Computed values

| Compound | Space group | Functional | Result |
|---|---|---|---|
| Sc2WCoOs4B2 | P2/m | r²SCAN | volume of the unit cell 266.0 Å³; number of atoms in the cell 20 |
| CoNiSi4 | P4/mmm | PBEsol | unit cell volume 76.41 Å³; number of atoms in the cell 6; volume per atom 12.73 Å³ |
| defect chalcopyrite HgAl2Se4 | - | r²SCAN | unit cell volume (14 atoms) 365.3 Å³; volume per atom 26.09 Å³ |
| Hf2AgGa | Fm-3m | r²SCAN | volume of the unit cell (Z = 4) 300.2 Å³ |
| Al2PSb | R3m | PET-OMAD-S (machine-learned potential) | conventional cell volume (hexagonal axes) 293.7 Å³; number of formula units Z 3 |
| HfAlC2 | P4/mmm | PBEsol | cell volume V (Z = 1) 45.03 Å³ |
| EuCuScTe3 | Cmcm | r2SCAN+rVV10 | cell volume 643.0 Å³; number of formula units Z 4 |
| LiAg3Np2S6 | C2/m | r²SCAN | unit cell volume 502.1 Å³; number of formula units Z 2 |
| Ta2Ru3In | P4/mmm | HISS+SOC | volume of the conventional unit cell 93.82 Å³; number of formula units Z 1 |
| Ga7Nb8BO32 | Cm | r2SCANh | volume of the conventional unit cell (Z = 2) 1160 Å³ |
| BaInSiF | P4/nmm | PBEsol | unit cell volume 184.1 Å³; number of formula units Z 2 |
| SnPb2S2I2 | C2/m | PBEsol | conventional cell volume (Z = 2) 459.4 Å³ |
| LiZrIrSn | F-43m | PET-OMAD-S (machine-learned potential) | unit cell volume 265.0 Å³; number of formula units Z 4 |
| Na2MgSi | P63/mmc | r²SCAN | cell volume V 188.2 Å³; number of formula units Z 2; volume per atom 23.52 Å³ |
| MnV2O4 | Fd-3m | HSEsol | volume of the unit cell (Z = 8) 599.2 Å³; volume per atom 10.70 Å³ |
| Si4CSn3 | Pm | PBEsol | unit cell volume 172.9 Å³; number of atoms in the cell 8 |
| Y3BiSb2 | Immm | r2SCAN+rVV10 | unit-cell volume 360.8 Å³; number of atoms in the cell 12; volume per atom 30.07 Å³ |
| PtAl4Si | R-3m | PBEsol | unit cell volume (hexagonal axes, 18 atoms) 314.1 Å³ |
| OsOCl3 | P42/mnm | r2SCAN+rVV10 | conventional cell volume (20 atoms) 413.0 Å³; volume per atom 20.65 Å³ |
| MnAlGe | Pnma | PBEsol | cell volume 153.3 Å³; number of formula units Z 4 |
| Hf4CoAg | P4/mmm | r²SCAN | unit cell volume (6 atoms) 114.8 Å³ |
| CaLaRu2Sn2 | P4mm | HSE12s | unit-cell volume (Z = 1) 146.0 Å³; volume per atom 24.34 Å³ |
| LiMoO2 | F-43m | HSE06 | unit cell volume (Z = 16) 571.5 Å³; volume per atom 8.930 Å³ |
| Ga5Sc3N8 | P3m1 | PET-OMAD-S (machine-learned potential) | unit cell volume 198.6 Å³; number of formula units Z 1; volume per atom 12.41 Å³ |
| RbKAuAs | Amm2 | MACE-MPA-0 (machine-learned potential) | unit cell volume 517.3 Å³; number of atoms in the cell 16; volume per atom 32.33 Å³ |
| Bi2Ga2Al2S9 | Pbam | MACE-MPA-0 (machine-learned potential) | cell volume (30 atoms) 708.4 Å³ |
| ZrNb3Ti4Ge4 | Amm2 | PBEsol | cell volume V 392.4 Å³; number of formula units Z 2 |
| HfO2 | P42/nmc | TPSS | cell volume (6 atoms) 66.13 Å³; volume per atom 11.02 Å³ |
| Zr2Nb2C3Cl2 | P-3m1 | r2SCAN+rVV10 | volume of the unit cell 133.1 Å³; number of formula units Z 1 |
| Ga6AlP3As4 | R3m | GFN1-xTB (tight binding) | unit cell volume (hexagonal axes, 42 atoms) 965.4 Å³ |
| SrCa2Se3 | P-3m1 | r²SCAN | volume of the conventional unit cell (Z = 1) 166.0 Å³ |
| Hg3Mn2Se5 | I-4m2 | r2SCAN+rVV10 | cell volume 542.6 Å³; number of atoms in the cell 20; volume per atom 27.13 Å³ |